Calculated properties

| Crystal | Space group | Method | Debye mean of the sound speeds [km/s] | Highest sound speed in any direction [km/s] | Lowest sound speed in any direction [km/s] | Acoustic impedance of a polycrystal [MRayl] | Least lattice thermal conductivity at 300 K by Cahill's model [W/(m K)] |
|---|---|---|---|---|---|---|---|
| KYBeF6 | P21/m | DFT-r2SCAN | 3.03 | 5.97 | 2.20 | 17.7 | 0.94 |